Au8Al [C2/m]; MACE-MPA-0 (machine-learned potential); cell volume per atom: 17.8 Å³/atom
Ti4InC2O [P-6m2]; HISS; cell volume per atom: 12.1 Å³/atom
BaAu2HfTe4 [I222]; DFT-r2SCAN; cell volume per atom: 35.1 Å³/atom
A15 Ti3Pd; PET-MAD-S 1.6 (machine-learned potential); cell volume per atom: 16.1 Å³/atom
CoNi3 [R-3m], +1.6% biaxial strain in the (0001) plane; r2SCAN+rVV10; cell volume per atom: 10.7 Å³/atom
PuZr2F11 [Ibam]; DFT-r2SCAN; cell volume per atom: 15.5 Å³/atom
CsMn(NO2)3 [R3]; r2SCAN+U; cell volume per atom: 13.9 Å³/atom
Sc3AgGa5 [P-62m]; DFT-r2SCAN; cell volume per atom: 17.8 Å³/atom